Computed values

C16H12Cl4CuN2O5 in #2 was studied in r2SCAN+rVV10, where its energy above the hull (EAH) equals 263 meV/atom, its cohesive energy of the solid equals 4.94 eV/atom and its density equals 1.92 g/cm3.
RbNaZn2Sb2 in #164 was studied in r2SCAN+rVV10, where its energy above the hull (EAH) equals 3 meV/atom, its cohesive energy of the solid equals 2.26 eV/atom, its density equals 4.65 g/cm3 and its formation energy with SOC equals -0.444 eV/atom.
Y4AgC2 in #63 was studied in r²SCAN, where its energy above the hull (EAH) equals 76 meV/atom, its cohesive energy of the solid equals 5.27 eV/atom and its density equals 5.46 g/cm3.
C13H22O in #4 was studied in r2SCAN+rVV10, where its energy above the hull (EAH) equals 78 meV/atom, its cohesive energy of the solid equals 4.48 eV/atom and its density equals 1.17 g/cm3.
Ce3GaS6 in #36 was studied in r²SCAN, where its energy above the hull (EAH) equals 0.0 meV/atom, its cohesive energy of the solid equals 5.29 eV/atom and its density equals 4.44 g/cm3.
PdH2S4O14 in P21/c was studied in r2SCAN+rVV10, where its energy above the hull (EAH) equals 0.0 meV/atom, its cohesive energy of the solid equals 4.10 eV/atom and its density equals 3.03 g/cm3.
Experimentally, LiAlSi2O6 (C2/c) has a density of 3.18 g/cm³ (spodumene, single crystal). Within r²SCAN, LiAlSi2O6 in C2/c is found to have an energy above the hull (EAH) of 7 meV/atom, a cohesive energy of the solid of 6.18 eV/atom and a density of 3.17 g/cm3.
LiSrYSe3 in #12 was studied in r2SCAN+rVV10, where its energy above the hull (EAH) equals 13 meV/atom, its cohesive energy of the solid equals 4.76 eV/atom and its density equals 4.61 g/cm3.
Sr3USc2As6 in #12 was studied in r2SCAN+rVV10, where its energy above the hull (EAH) equals 53 meV/atom, its cohesive energy of the solid equals 4.57 eV/atom, its density equals 5.63 g/cm3 and its formation energy with SOC equals -1.374 eV/atom.
PaOCl in #166 was studied in r2SCAN+rVV10, where its energy above the hull (EAH) equals 34 meV/atom, its cohesive energy of the solid equals 6.56 eV/atom, its density equals 7.57 g/cm3 and its formation energy with SOC equals -2.877 eV/atom.
Within r2SCAN+U, Ba2LaCu3O6 in #123 is found to have an energy above the hull (EAH) of 0.0 meV/atom and a density of 6.34 g/cm3.
Within r2SCAN+U, Ca2MnCrO6 in #2 is found to have an energy above the hull (EAH) of 35 meV/atom and a density of 4.52 g/cm3.
NaAg2InCl6 in #146 was studied in r2SCAN+rVV10, where its energy above the hull (EAH) equals 12 meV/atom, its cohesive energy of the solid equals 3.07 eV/atom and its density equals 3.97 g/cm3.
Within r²SCAN, SrCuAs2O7 in #14 is found to have an energy above the hull (EAH) of 0.0 meV/atom, a cohesive energy of the solid of 4.57 eV/atom and a density of 4.60 g/cm3.
CsKFeCl4 in #4 was studied in r2SCAN+U+rVV10, where its energy above the hull (EAH) equals 44 meV/atom and its density equals 2.95 g/cm3.
Within r²SCAN, Cs2LiFe(CN)6 in #225 is found to have an energy above the hull (EAH) of 117 meV/atom, a cohesive energy of the solid of 5.33 eV/atom and a density of 2.76 g/cm3.
Within r2SCAN+rVV10, La5AgTe8 in #82 is found to have an energy above the hull (EAH) of 35 meV/atom, a cohesive energy of the solid of 4.83 eV/atom, a density of 6.78 g/cm3 and a formation energy with SOC of -1.657 eV/atom.
Within r²SCAN, Sr6ZnOs2O12 in C2/m is found to have an energy above the hull (EAH) of 0.0 meV/atom, a cohesive energy of the solid of 5.39 eV/atom, a density of 6.58 g/cm3 and a formation energy with SOC of -2.415 eV/atom.
Cs2NaInBr4 in #10 was studied in r2SCAN+rVV10, where its energy above the hull (EAH) equals 86 meV/atom, its cohesive energy of the solid equals 3.00 eV/atom and its density equals 3.93 g/cm3.
Bi3Mg2Nb3O14 in #166 was studied in r²SCAN, where its energy above the hull (EAH) equals 68 meV/atom, its cohesive energy of the solid equals 5.51 eV/atom, its density equals 6.94 g/cm3 and its formation energy with SOC equals -2.288 eV/atom.
RbPbInCl6 in #163 was studied in r2SCAN+rVV10, where its energy above the hull (EAH) equals 47 meV/atom, its cohesive energy of the solid equals 3.24 eV/atom, its density equals 3.51 g/cm3 and its formation energy with SOC equals -1.601 eV/atom.
elpasolite Cs2NaCeBr6 was studied in r2SCAN+U, where its energy above the hull (EAH) equals 2 meV/atom and its density equals 3.92 g/cm3.
In the lab, MnF3(H2O)3 (NiSnCl6(H2O)6 (I6_1) type, R-3) shows a density of 2.114 g/cm³ (powder, X-ray density). Within r2SCAN+U+rVV10, MnF3·3H2O in #14 is found to have an energy above the hull (EAH) of 0.0 meV/atom and a density of 2.23 g/cm3.
Tl2BaSnSe4 in #121 was studied in r2SCAN+rVV10, where its energy above the hull (EAH) equals 12 meV/atom, its cohesive energy of the solid equals 3.62 eV/atom, its density equals 6.77 g/cm3 and its formation energy with SOC equals -0.935 eV/atom.